Simulation summary

tetragonal scheelite LuNbO₄ by r2SCAN → E_hull 0.0 meV atom⁻¹, E_coh per atom 7.11 eV/atom, ρ 7.73 g cm⁻³
tetragonal Li₂Rb₂Se₄Ti (P4₂/mcm, tetragonal) by r²SCAN+rVV10 → E_hull 0.0 meV atom⁻¹, E_coh per atom 3.76 eV/atom, ρ 3.65 g cm⁻³
C8H16O6S4Sn (C2/c) by r²SCAN+rVV10 → E_hull 171 meV atom⁻¹, E_coh per atom 4.23 eV/atom, ρ 2.00 g cm⁻³, formation energy with SOC -0.459 eV/atom
orthorhombic I₅K₂NORu (Pnma, orthorhombic) by r²SCAN+rVV10 → E_hull 59 meV atom⁻¹, E_coh per atom 3.19 eV/atom, ρ 4.30 g cm⁻³, formation energy with SOC -0.833 eV/atom
monoclinic NdRb₃Se₆Tb₂ (C2/m, monoclinic) by r²SCAN+rVV10 (remark: 4f levels left out) → E_hull 2 meV atom⁻¹, ρ 5.34 g cm⁻³
monoclinic HfLi₄O₆Rh (C2, monoclinic) by r2SCAN → E_hull 29 meV atom⁻¹, E_coh per atom 5.20 eV/atom, ρ 5.94 g cm⁻³, formation energy with SOC -2.268 eV/atom
K6NiSi2O8 (P-1) by r²SCAN+U → E_hull 27 meV atom⁻¹, ρ 2.78 g cm⁻³
Cs2PdPu3O12 (R-3) by r²SCAN+U → E_hull 65 meV atom⁻¹, ρ 6.73 g cm⁻³